Simulation summary

Compound & Functional & Remark & Harmonic vibrational heat capacity per unit mass at 500 K [J/(g K)] & Harmonic vibrational heat capacity per unit mass at 600 K [J/(g K)] \\
\hline
silicon-nitrogen glass (74 at.% Si and 26 at.% N, 2.586 g/cm3) & r2SCAN+rVV10 & a learned potential made the glass & 0.878 & 0.916 \\